First-principles data

orthorhombic Bi3La4Mg4SbO2 [Amm2, No. 38]
functional: TM
remark: doubtful: it includes the strain energy of another functional's geometry
energy of mixing from Mg2La2Sb2O and Mg2La2Bi2O in the I4/mmm structure: 1.425 meV/atom